Calculated properties

ReMo2Ta5 [P4mm] by r2SCAN -> unit cell volume 134.6 Å³, number of atoms in the cell 8, volume per atom 16.83 Å³